Crystal, Space group, Case, Theory, Orientation-averaged phonon thermal conductivity at 300 K from the Boltzmann transport equation using r²SCAN and a modified mass for one element [W/(m K)], Maximum directional κL at 300 K from the r2SCAN phonon Boltzmann transport equation with one element's mass modified [W/(m K)], "Lattice thermal conductivity along the least conductive direction at 300 K (BTE, r2SCAN, one element's atomic mass modified) [W/(m K)]", "Lattice thermal conductivity anisotropy κ_max/κ_min at 300 K with one element's mass changed (BTE, r2SCAN)", "Direction-averaged κL at 300 K without isotope scattering (r2SCAN phonon BTE, modified atomic mass for one element) [W/(m K)]", "Mean relative phonon linewidth at 300 K (BTE, r2SCAN, one element's mass changed) [%]"
AgCuGa2Te2S2, C2, "temperature: 300, mass of: S, mass: 79.0", "Boltzmann equation in r²SCAN+rVV10, with S's mass set to 79", 1.25, 1.53, 1.01, 1.51, 1.25, 3.61
Mg2Al2Po5, P-3m1, "temperature: 300, mass of: Po, mass: 79.0", "Boltzmann equation in r²SCAN+rVV10, with Po's mass set to 79", 2.31, 3.02, 0.89, 3.40, 2.31, 3.75